DFT results

At the DD-RSH-CAM level, Ag vacancy in AgCuHgSiSe4 (I-4) shows a transition level above valence band (0/-1) of 0.04 eV and a transition level below conduction band (0/-1) of 1.09 eV.
At the r2SCAN level, Sc2Nb3Si4 (#62) shows a shear modulus of 104 GPa, a Young's modulus of 254 GPa, a Poisson ratio of 0.23, a density of 5.28 g/cm³, a hydrostatic bulk modulus of 155 GPa and a universal anisotropy index of 0.07.
At the r2SCAN+rVV10 level, Sr2Nb5O9(001) grown on IrSi(011) shows a work of separation of 1.65 J/m², a shortest distance across of 1.80 Å and a contact potential of -2.07 eV.
At the r2SCAN level, MgTiIrAl (#216) shows a vibrational free energy (50 K) of 44 meV/atom, a vibrational free energy (100 K) of 42 meV/atom, a vibrational free energy (200 K) of 29 meV/atom, a vibrational free energy (298 K) of 7 meV/atom, a vibrational free energy (600 K) of -102 meV/atom and a vibrational free energy (1000 K) of -304 meV/atom.
According to r2SCAN+DMFT at 600 K with a fixed double counting, paramagnetic, Mn6Co3Sn7 (#166) (double counting: fixed, kelvin: 600) has a paramagnet's gap by DMFT of 0.0 eV, a paramagnet's largest lasting local moment along one axis by DMFT of 2.89 μB and a largest instantaneous local moment along one axis by DMFT of 3.23 μB.
According to r2SCAN, Y3Sn2 (P4/mbm) has a net spin moment (with spin-orbit coupling) of 0.40 μB per formula unit.
According to r2SCAN, ordered Rb0.4Li0.6Cl (#71) has a volume of 24.8 Å³ per atom.
At the r2SCAN level, Ca4SnSb (P4/mmm) shows an energy of formation of -0.87 eV per atom.
At the r2SCAN level, Co2Ir (#164) shows a density of 14.05 g/cm³, a cohesive energy of 5.44 eV/atom and a states at Fermi level of 0.90 per eV per atom.
At the r2SCAN level, Y2Ag3SbSe6 (#12) shows a nearest neighbours (Ag–Se) of 2.85 Å, a nearest neighbours (Sb–Se) of 2.87 Å and a nearest neighbours (Y–Se) of 2.87 Å.
At the vdW-DF-C09 level, Ag4TiTe4 (I-42m) (remark: doubtful: it includes the strain energy of another functional's geometry) shows an energy of formation of -0.08 eV per atom.
According to r2SCAN, BaWN3 (#1) has a nearest neighbours (N–N) of 1.34 Å, a nearest neighbours (W–N) of 1.80 Å and a nearest neighbours (Ba–N) of 2.68 Å.
At the r2SCAN+D3(BJ) level, C6H6S4 (#4) shows an energy of formation of 0.06 eV per atom.
According to r2SCAN+rVV10, the (10-1) surface of Nb2S9 (#2) (S termination above S, S, S, S, S and 2 S, from the bulk band edges) has a surface ionization energy of 5.27 eV.
At the r2SCAN+rVV10 level, LiTa3O8(110) grown on Li2Se(110) shows a work of separation of 1.09 J/m², a shortest distance across of 1.93 Å and an interface dipole of 1.49 eV.
According to r2SCAN, a P substitutional on N (site 5 of 8) in YSc4In3N8 (#6) (1 in 16) has a substitution energy of 2.47 eV.
At the r2SCAN level, Mg5Ir (C2/m) shows an elastic constant (C44) of 58.5 GPa, an elastic constant (C55) of 37.7 GPa, an elastic constant (C66) of 57.1 GPa, an elastic constant (C15) of -14.4 GPa, an elastic constant (C25) of -8.9 GPa and an elastic constant (C35) of 28.2 GPa.
According to r2SCAN, Ti2Cu3 (#129) has a density of 7.02 g/cm³, an energy above competing phases of 2 meV/atom, a cohesive energy of 4.35 eV/atom and a states at Fermi level of 0.30 per eV per atom.
According to r2SCAN, ScAl3C3 (P63/mmc) has a hole mass (in the ab plane) of 1.1 m_e and a hole mass (along c) of 0.16 m_e.
At the r2SCAN+U level, V5W(PO4)6 (P1) shows a field gradient Vzz (W) of -34.8 ×10²¹ V/m² and a field gradient's asymmetry (W) of 0.02.
According to r2SCAN, Li2Pd5Sn (#139) has a unscreened plasma energy of free electrons of 3.83 eV, a least unscreened plasma energy over polarisations of 3.62 eV, a plasmonic quality −ε1/ε2 at 633 nm of 0.19, a sunlight absorbed by an opaque piece of 38 %, a daylight through a 10 nm film of 27 % and a width of hyperbolic range of 0.00 eV.
At the r2SCAN level, Zr3B4S (P-6m2) shows a density of 6.02 g/cm³, an energy above competing phases of 30 meV/atom, a cohesive energy of 6.83 eV/atom and a states at Fermi level of 0.11 per eV per atom.
According to r2SCAN, CaBiO3 (#146) (at 600 K) has a lattice thermal conductivity of 2.1 W/(m K), an isotopically pure lattice thermal conductivity of 2.1 W/(m K), a lattice thermal conductivity in 100 nm grains of 1.7 W/(m K), a lattice thermal diffusivity of 0.78 mm²/s, an isochoric heat capacity of 2.65 MJ/(m³ K) and a heat capacity weighted anharmonic linewidth percent of frequency of 7.9.
According to r2SCAN+SOC, p-type carriers in BaTaF7 (#11) (remark: The holes are so heavy that they may hop rather than move in bands, which the calculation assumes) has a Seebeck coefficient at 300 K (doping 1e+18 per cm³) of 775 μV/K, a Seebeck coefficient at 300 K (doping 1e+19 per cm³) of 577 μV/K, a Seebeck coefficient at 300 K (doping 1e+20 per cm³) of 381 μV/K and a Seebeck coefficient at 300 K (doping 1e+21 per cm³) of 197 μV/K.